Computed values

compound  symmetry  system  theory  remark  result
TiZrAs  I4/mmm, no. 139  -  r2SCAN meta-GGA  -  density 6.69 g/cm^3; decomposition energy (negative if stable) -85 meV atom⁻¹; cohesive energy (E_coh) 5.51 eV per atom; DOS at the Fermi level 0.46 per eV per atom
amorphous Al45Si35Ti13Ba7 oxide  -  -  r2SCAN+rVV10  a learned potential made the glass  density 3.06 g/cm^3
Ni2Si3  P63/mmc, no. 194  -  r2SCAN meta-GGA  -  density 5.22 g/cm^3; decomposition energy (negative if stable) 15 meV atom⁻¹; cohesive energy (E_coh) 5.05 eV per atom; DOS at the Fermi level 0.27 per eV per atom
CrCs2F4  I4/mmm, no. 139  -  HSE06 hybrid DFT  not the ground state  density 4.611 g/cm^3; avg. NN distance r_NN 2.350 Å; unit cell dimension a 4.446 Å; unit-cell parameter c 14.35 Å; average distance from the Cr site to its 6 nearest neighbors 2.141 Å
Sn3AgMg4Ba2  P-4m2, no. 115  -  r2SCAN meta-GGA  -  density 4.84 g/cm^3
BiLaO3  C2/m, no. 12  -  r2SCAN+U  -  density 7.23 g/cm^3; decomposition energy (negative if stable) 45 meV atom⁻¹
IrMg2O4  C2221, no. 20  NSP calculation  r2SCAN meta-GGA  -  density 6.69 g/cm^3; cohesive energy (E_coh) 5.17 eV per atom
NbTiDyO6  P21/c, no. 14  -  r2SCAN meta-GGA  -  density 6.29 g/cm^3; decomposition energy (negative if stable) 11 meV atom⁻¹
V2ZrO5  Cmc21, no. 36  -  r2SCAN+U  -  density 4.55 g/cm^3; decomposition energy (negative if stable) 64 meV atom⁻¹
In4CuPt4  P-6m2, no. 187  -  r2SCAN meta-GGA  -  density 12.66 g/cm^3; decomposition energy (negative if stable) 66 meV atom⁻¹; cohesive energy (E_coh) 4.51 eV per atom; DOS at the Fermi level 0.33 per eV per atom
CuPt2Se4  Fd-3m  -  r2SCAN+rVV10  -  density 9.01 g/cm^3; decomposition energy (negative if stable) 45 meV atom⁻¹; cohesive energy (E_coh) 4.22 eV per atom; DOS at the Fermi level 0.56 per eV per atom
Sn4CoLa2  Amm2, no. 38  -  r2SCAN meta-GGA  -  density 7.25 g/cm^3; decomposition energy (negative if stable) 6 meV atom⁻¹; cohesive energy (E_coh) 4.28 eV per atom; DOS at the Fermi level 0.40 per eV per atom